First-principles data

hexagonal tantalum ruthenium nitride Ta3RuN4 [P-6m2] | rev-vdW-DF2 | volume 11 Å^3/atom
tetragonal Pt6AuZn intermetallic [P4/mmm] | r2SCAN | zinc electric field gradient (Vzz) -0.85 ×10²¹ V/m² | Zn quadrupolar asymmetry parameter ηQ 0.00 | absolute value of the nuclear quadrupole coupling constant of zinc 2.52 MHz | highest ν_NQR(Zn) 0.756 MHz
rhombohedral silver(I) nitrate [R3m], holes | HSE06+SOC | max. power factor/τ (T = 300 K) 24 ×10¹⁰ W/(m K² s) | max. power factor/τ (T = 600 K) 40 ×10¹⁰ W/(m K² s) | max. power factor/τ (T = 900 K) 42 ×10¹⁰ W/(m K² s)
CrB2O4 [C2/c] | r²SCAN+U | n(Cr 3d) per atom summed over filled states 4.4 | Cr 3d-band center vs. VBM (occupied states) -1.91 eV | n(B 2p) per atom summed over filled states 1.0 | B 2p-band center vs. VBM (occupied states) -8.20 eV | n(O 2p) per atom summed over filled states 4.9 | O 2p-band center vs. VBM (occupied states) -6.16 eV
hexagonal TiB2(10-11) on cubic In2O3(110) | r²SCAN+rVV10 | d_min (film–substrate) 1.42 Å | interface dipole potential 0.63 eV
tetragonal Ce5Tl3 intermetallic [I4/mcm], (101) face, outermost layer Ce, subsurface Tl | r2SCAN | on-site magnetic moment μ of the outermost Ce atoms 1.32 μB
Cd2SiAs4 [Pnma], self-trapped hole | r2SCAN (remark: no self-trapped carrier was found) | energy gain upon self-trapping 0.00 eV
rhombohedral hafnium nitride Hf3N2 [R3m] | r2SCAN | rigidity modulus 103 GPa | modulus of elasticity 265 GPa | lateral contraction ratio ν 0.29 | density 13.5 g/cm3 | B 212 GPa | AU 1.1
cubic barium samarium osmium oxide Ba2SmOsO6 [Fm-3m] | r2SCAN | energy separation to the next valence band of the same spin 0.32 eV
monoclinic rubidium lithium mercury fluoride Rb2LiHg3F12 [C2] | r2SCAN | cohesive energy of the solid 2.69 eV atom⁻¹ | density 5.00 g/cm3
monoclinic Ca2MgPt2In3 intermetallic [Cm] | r2SCAN | magnesium electric field gradient (Vzz) 1.32 ×10²¹ V/m² | Mg quadrupolar asymmetry parameter ηQ 0.47 | absolute value of the nuclear quadrupole coupling constant of magnesium 6.34 MHz | highest ν_NQR(Mg) 1.83 MHz
In2GaP3 [P3m1] | GFN1-xTB (tight binding) | frequency of the lowest Γ-point optical mode (negative values denote imaginary frequencies) 33.54 cm⁻¹
monoclinic InGa3BNP4 [Cm] | r2SCAN | ΔHf -0.3 eV atom⁻¹
Pm-3m LaSn3(100) on Fm-3m ScAs(100) | r²SCAN+rVV10 | work of interfacial separation 1.15 J/m² | d_min (film–substrate) 2.88 Å | contact potential difference Φ(LaSn3) − Φ(ScAs) -1.05 eV
monoclinic Ba4SnGeBi4 [Cm], +2.4% equibiaxial strain in (010) | r2SCAN | lattice parameter a 13.52 Å | unit-cell edge length b 4.641 Å | c-axis length 13.76 Å | density 6.553 g/cm3 | nearest-neighbor distance averaged over all atoms 3.142 Å | minimum first-shell distance around Bi 2.841 Å
cubic Sc2RuIr intermetallic [Fm-3m] | r2SCAN | ΔHf -0.9 eV atom⁻¹